Ta<sub>4</sub>MnP in P4/mcc, #124 was studied in HSE06, where its N(E) within ~0.4 eV of E<sub>F</sub> equals 0.530 states/eV per atom.
Within r2SCAN, La5ScSb6 in C2/m is found to have a N(E) within ~0.4 eV of E<sub>F</sub> of 0.133 states/eV per atom.
Hf<sub>2</sub>TiFe<sub>6</sub>Sn<sub>3</sub> in Immm, #71 was studied in PBEsol, where its N(E) within ~0.4 eV of E<sub>F</sub> equals 0.533 states/eV per atom, its G<sub>Hill</sub> equals 117.0 GPa, its Young's modulus E in the Hill approximation equals 293.6 GPa, its maximum phonon frequency at Γ (simulation cell) equals 274.4 cm-1, its E<sub>mix</sub> (ref. TiFe<sub>2</sub>Sn and HfFe<sub>2</sub>Sn, both Fm-3m) equals 6.618 meV/atom and its Poisson's ratio from the Hill-averaged bulk and shear moduli equals 0.255.
Within HSEsol, V<sub>2</sub>Te in P4/nmm, #129 is found to have a N(E) within ~0.4 eV of E<sub>F</sub> of 0.561 states/eV per atom.
Within r2SCAN, a neutral cesium monovacancy (VCs) in Cs<sub>2</sub>KTiF<sub>6</sub> in Fm-3m, #225 (30-atom cell) is found to have a N(E) within ~0.4 eV of E<sub>F</sub> of 0.251 states/eV per atom, a DOS spin polarization near E<sub>F</sub> of 99.85 %, a net spin magnetisation per cell of 2 μ_B and a largest atomic spin magnetic moment of 0.661 μ_B.
SrPtAl6 in P4/mmm was studied in rVV10, where its N(E) within ~0.4 eV of E<sub>F</sub> equals 0.299 states/eV per atom.
Within WC, Sc<sub>6</sub>As<sub>4</sub>TeS in C2/m, #12 is found to have a N(E) within ~0.4 eV of E<sub>F</sub> of 0.357 states/eV per atom.
Within r2SCAN+SOC, Ca<sub>4</sub>Sn<sub>2</sub>Te<sub>7</sub>Se in Pm, #6 (remark: doubtful) is found to have a N(E) within ~0.4 eV of E<sub>F</sub> of 0.326 states/eV per atom.
Within PBEsol, a substitutional copper impurity at the nickel site (CuNi) in BaCaNi<sub>2</sub>Si<sub>2</sub> in P4mm, #99 (1 in 8) is found to have a N(E) within ~0.4 eV of E<sub>F</sub> of 0.692 states/eV per atom.
Nb<sub>4</sub>MnRu in Amm2, #38 was studied in AM05, where its N(E) within ~0.4 eV of E<sub>F</sub> equals 0.760 states/eV per atom.
Zr<sub>4</sub>AuGe in P4/mcc, #124 was studied in SCAN+rVV10, where its N(E) within ~0.4 eV of E<sub>F</sub> equals 0.920 states/eV per atom.
Cu<sub>2</sub>NiSn in P4/nmm, #129 was studied in SOGGA11, where its N(E) within ~0.4 eV of E<sub>F</sub> equals 0.458 states/eV per atom.